DFT results

At the r2SCAN+rVV10 level, CeCsKS₃ in C2/c, #15 shows a size of the K NMR quadrupolar coupling C_Q of 2.15 MHz, a max. NQR freq. (K) of 1.10 MHz, an electric field gradient (EFG) V_zz at cerium nuclei of 14.7 ×10²¹ V/m² and a quadrupole asymmetry parameter for cerium of 0.04. At the DFT-r2SCAN level, Be₂F₈K₃Na in P-3m1, #164 shows a size of the Be NMR quadrupolar coupling C_Q of 0.284 MHz and a max. NQR freq. (Be) of 0.142 MHz. At the r2SCAN+U level, Ba₃MnO₈Ti₂ in P-3m1, #164 shows a size of the Ti NMR quadrupolar coupling C_Q of 27.5 MHz and a max. NQR freq. (Ti) of 5.90 MHz. At the DFT-r2SCAN level, LaMg₂Pd₄Zn in R-3m, #166 shows a size of the Mg NMR quadrupolar coupling C_Q of 5.39 MHz, a max. NQR freq. (Mg) of 1.62 MHz, an electric field gradient (EFG) V_zz at zinc nuclei of -0.41 ×10²¹ V/m², a quadrupole asymmetry parameter for zinc of 0.00, a size of the Zn NMR quadrupolar coupling C_Q of 1.21 MHz and a max. NQR freq. (Zn) of 0.363 MHz. At the DFT-r2SCAN level, Hf₂TaZn₆ in P6/mmm, #191 shows a size of the Ta NMR quadrupolar coupling C_Q of 2986 MHz, a max. NQR freq. (Ta) of 640 MHz, an electric field gradient (EFG) V_zz at zinc nuclei of 4.60 ×10²¹ V/m², a quadrupole asymmetry parameter for zinc of 0.10, a size of the Zn NMR quadrupolar coupling C_Q of 13.6 MHz and a max. NQR freq. (Zn) of 4.06 MHz. At the DFT-r2SCAN level, NaB(OH)4 in P212121 shows a size of the B NMR quadrupolar coupling C_Q of 0.179 MHz and a max. NQR freq. (B) of 0.102 MHz. At the DFT-r2SCAN level, GdMgNaO₆W in P2₁, #4 shows a size of the Gd NMR quadrupolar coupling C_Q of 352 MHz, a max. NQR freq. (Gd) of 176 MHz, an electric field gradient (EFG) V_zz at magnesium nuclei of 0.22 ×10²¹ V/m², a quadrupole asymmetry parameter for magnesium of 0.66, a size of the Mg NMR quadrupolar coupling C_Q of 1.04 MHz and a max. NQR freq. (Mg) of 0.291 MHz. According to DFT-r2SCAN, Al₂MoTi₈ in C2/m, #12 has a size of the Al NMR quadrupolar coupling C_Q of 2.08 MHz and a max. NQR freq. (Al) of 0.623 MHz.